Simulation summary

Within r2SCAN meta-GGA, La2CuAl3 (space group P6/mmm) is found to have a total magnetic moment per formula unit of 0.00 μB.